DFT results

1. Nb4Rh4Sn3Sb (P-43m): MACE-MPA-0 (machine-learned potential) bulk modulus B_0 176 GPa
2. tetragonal Ta4Nb5Pd intermetallic (#123): DFT-r2SCAN bulk modulus B_0 190 GPa
3. hexagonal Zr4GeN2S (#187): DFT-r2SCAN bulk modulus B_0 173 GPa
4. tetragonal Ca4Ag intermetallic (#87): PET-OMAD-S (machine-learned potential) bulk modulus B_0 23 GPa
5. tetragonal Pt5TlAs (platinum thallium arsenide) (#123): DFT-r2SCAN bulk modulus B_0 201 GPa
6. tetragonal Y2Pd4SnGe3 (yttrium palladium tin germanide) (#115): DFT-r2SCAN bulk modulus B_0 118 GPa
7. orthorhombic HfAgAu2 intermetallic (#59): DFT-r2SCAN bulk modulus B_0 155 GPa
8. monoclinic Hf2TiC2 (hafnium titanium carbide) (#12): r²SCAN+rVV10 bulk modulus B_0 191 GPa
9. Zr3CoRu2 (P4/mmm): DFT-r2SCAN bulk modulus B_0 170 GPa
10. cubic HfNi4Pd intermetallic (#216): DFT-r2SCAN bulk modulus B_0 209 GPa
11. Sc5GeS4 (I4/m): DFT-r2SCAN bulk modulus B_0 98 GPa
12. Pt3B (P6322): DFT-PBEsol bulk modulus B_0 260 GPa
13. orthorhombic La2PtAuGe4 (lanthanum platinum gold germanide) (#38): DFT-r2SCAN bulk modulus B_0 97 GPa
14. K2Cu(CO3)2 (Fdd2): r²SCAN+U bulk modulus B_0 39 GPa
15. triclinic ZnInGaSe3S (#1): r²SCAN+rVV10 bulk modulus B_0 43 GPa
16. trigonal V3W2Mo intermetallic (#164): DFT-r2SCAN bulk modulus B_0 252 GPa